SbOBr (antimony oxybromide) (No. 12), temperature: 800 | PET-MAD corrected by r2SCAN+D4, by classical dynamics at 300 K | linear thermal expansion coefficient at room temperature from molecular dynamics with a DFT-corrected potential 24.1 ppm/°C